Fe9O14 (space group P-1, no. 2) by r2SCANh => electronic band gap (r2SCANh hybrid meta-GGA) 1.08 eV, minimum direct gap minus fundamental gap from r2SCANh 0.04 eV